Simulation summary

According to PBEsol, Sr3PbO4 (space group Pm-3m, No. 221) has a unit cell volume (Z = 1) of 135.3 Å³. At the r2SCAN level, Sr2YCu3O7 (space group Pmmm, No. 47) shows a unit cell volume of 161.5 Å³ and a number of formula units Z of 1. At the BLYP level, ScPdGa (space group P-6m2) shows a unit cell volume (Z = 1) of 55.80 Å³. According to r2SCAN, Ta2VN3 (space group Amm2) has a unit cell volume of 121.0 Å³ and a number of atoms in the cell of 12. At the LDA level, CdInAsTe (space group R3m, No. 160) shows a unit cell volume (hexagonal axes, Z = 3) of 358.0 Å³. At the MACE-MPA-0 (machine-learned potential) level, LiAg2In3O6 (space group C2/m, No. 12) shows a unit cell volume of 365.1 Å³ and a number of atoms in the cell of 24. According to PBEsol, FeZn2Ga6 (space group P-62m, No. 189) has a unit cell volume (Z = 1) of 138.0 Å³. At the PET-MAD-S 1.6 (machine-learned potential) level, Mg2ZnSe2Te (space group Cmc21) shows a unit cell volume (24 atoms) of 653.8 Å³.